Au2Nb3 (#139), Ir_Au center, 25% Ir-doped / SCAN / density of states within about 0.4 eV of the Fermi energy 0.709 states/eV per atom
MgScPt (P31m), Pd substituting for Pt (next to 6 Mg and 3 Sc), 1 in 18 / DFT (PBEsol) / energy of substitution 0.7 eV